DFT results

Task: estimate the r²SCAN result for orthorhombic BaAg<sub>2</sub>SiO<sub>3</sub>Se (space group Cmm2) (-1% biaxial strain in the (100) plane) (remark: doubtful).
Answer: directional harmonic mean hole mass ⟨1/m<sub>h</sub>*⟩⁻¹ 1.402 m₀

Q: What does r2SCAN+rVV10 give for melt-quenched amorphous Ge–As–Sb–Te (7 at.% Ge, 7 at.% As, 23 at.% Sb and 63 at.% Te) (remark: a learned potential made the glass)?
A: The optical dielectric constant is 21.0 and the static dielectric constant is 50.9.

Q: What does r2SCAN+rVV10 give for R-3c Al2O3(01-12) on P42/mnm SnO2(100), fit 2?
A: The work of separation W<sub>sep</sub> is 1.76 J/m^2, the minimum atom–atom distance between film and substrate is 1.83 Å and the interface dipole (ID) is -1.71 eV.

Q: What does r2SCAN+U+rVV10 give for Cs4Bi2MnCl12 (space group R-3m)?
A: The √⟨u_c²⟩ of Cs at 298 K is 0.175 Å, the Cs RMS displacement ⊥ c at 298 K is 0.175 Å, the √⟨u_c²⟩ of Bi at 298 K is 0.118 Å, the Bi RMS displacement ⊥ c at 298 K is 0.123 Å, the √⟨u_c²⟩ of Mn at 298 K is 0.113 Å and the Mn RMS displacement ⊥ c at 298 K is 0.122 Å.